{"compound": "Y3Pt(021)", "space_group": "Pnma", "method": "r²SCAN", "WF [eV]": 3.22}
{"compound": "CeTiGe(001)", "space_group": "P4/nmm", "method": "r²SCAN", "WF [eV]": 2.62}
{"compound": "Ba5Ta2W2O13(010)", "space_group": "Cmcm", "method": "r²SCAN", "WF [eV]": 1.87}
{"compound": "Hf4CoAg", "space_group": "P4/mmm", "system": "(110) surface, 6.7 Å film", "method": "HSE06", "remark": "doubtful", "WF [eV]": 3.99}
{"compound": "Mg5Al7O16(100)", "space_group": "P2/m", "system": "terminated by 2 O over 2 Al", "method": "r²SCAN", "WF [eV]": 7.15}
{"compound": "CaIn(110)", "space_group": "Pm-3m", "system": "terminated by CaIn over CaIn", "method": "r²SCAN", "WF [eV]": 3.17}
{"compound": "SrRh2F11", "space_group": "I4/mcm", "system": "(101) surface, ending in F over F and F", "method": "r²SCAN", "WF [eV]": 8.07}
{"compound": "La2CoC(001)", "space_group": "Immm", "system": "terminated by La over CoC", "method": "r²SCAN+rVV10", "WF [eV]": 3.10}
{"compound": "Hf2TiVN4", "space_group": "R-3m", "system": "(11-20) surface, 4.6 Å film", "method": "r²SCAN", "WF [eV]": 3.31}
{"compound": "BaGa2H2(0001)", "space_group": "P-3m1", "system": "terminated by a half layer of Ba over H", "method": "r²SCAN", "WF [eV]": 1.06}
{"compound": "NiSi3P4", "space_group": "I-42m", "system": "(001) surface, ending in NiSi over 2 P", "method": "r²SCAN", "WF [eV]": 4.50}
{"compound": "TiOSe(310)", "space_group": "I4/m", "method": "r²SCAN+rVV10", "WF [eV]": 5.49}
{"compound": "Li2Cu3Zn", "space_group": "R-3m", "system": "(10-11) surface", "method": "r²SCAN", "WF [eV]": 3.39}
{"compound": "FeRh4Si2(100)", "space_group": "Pnma", "method": "r²SCAN", "WF [eV]": 4.38}
{"compound": "AsSe(0001)", "space_group": "P-3m1", "system": "terminated by Se over As, Se, As, Se and As", "method": "r²SCAN+rVV10", "WF [eV]": 4.69}
{"compound": "CaCuIn2(010)", "space_group": "Cmcm", "method": "r²SCAN", "WF [eV]": 2.96}
{"compound": "ordered Zr0.75Ti0.25N(100)", "space_group": "Pm-3m", "system": "terminated by Zr2N2 over ZrTiN2", "method": "r²SCAN", "WF [eV]": 2.02}
{"compound": "LaSbTe(001)", "space_group": "P4/nmm", "method": "LDA", "WF [eV]": 5.36}
{"compound": "TaW(001)", "space_group": "C2/m", "system": "terminated by a half layer of Ta over Ta and W", "method": "r²SCAN", "WF [eV]": 3.91}
{"compound": "NiCuAl(001)", "space_group": "Cmcm", "system": "no spin", "method": "r²SCAN", "WF [eV]": 4.78}
{"compound": "half-Heusler LiInSn(210)", "method": "r²SCAN", "WF [eV]": 4.07}
{"compound": "La2Cu2Ga(100)", "space_group": "Immm", "system": "8.6 Å film", "method": "HSE06", "WF [eV]": 3.04}
{"compound": "Mn5Si2", "space_group": "P41212", "system": "(100) surface, ending in Mn over Si", "method": "r²SCAN", "WF [eV]": 4.02}
{"compound": "β-MoB(010)", "space_group": "Cmcm", "method": "r²SCAN+rVV10", "WF [eV]": 4.68}
{"compound": "TaZn8", "space_group": "I4/mmm", "system": "(100) surface, 8.2 Å film", "method": "HISS", "WF [eV]": 4.19}
{"compound": "HfPdAu2(001)", "space_group": "Pmmn", "system": "10.0 Å film", "method": "r²SCAN", "WF [eV]": 4.55}
{"compound": "Y3PdPt2In3", "space_group": "P-62m", "system": "(11-21) surface, ending in PdIn over Y", "method": "r²SCAN", "WF [eV]": 4.03}
{"compound": "AuCuSi(110)", "space_group": "F-43m", "system": "8.1 Å film", "method": "GGA-PBEsol", "remark": "doubtful", "WF [eV]": 4.70}
{"compound": "Co2Pt2NiAl(010)", "space_group": "C2/m", "system": "3.7 Å film", "method": "vdW-DF-cx", "WF [eV]": 4.84}
{"compound": "ScCu2(101)", "space_group": "I4/mmm", "system": "terminated by Sc over Cu", "method": "r²SCAN", "WF [eV]": 3.18}
{"compound": "Sc8ZrN6(01-18)", "space_group": "R-3", "method": "r²SCAN", "WF [eV]": 3.35}
{"compound": "NiPdSi", "space_group": "P-62m", "system": "(10-10) surface, ending in Pd over Si", "method": "r²SCAN", "WF [eV]": 4.74}